Calculated properties

Compound	Theory	Remark	Calculated insulator gap [eV]
ML WSe2 covered by a-Al0.7Ti0.3O1.65	dielectric-dependent PBE0	a learned potential made the glass; this method failed its lab check	6.059
GaN covered by a-Mg0.9Hf0.1O0.67N0.29	dielectric-dependent PBE0	a learned potential made the glass	3.643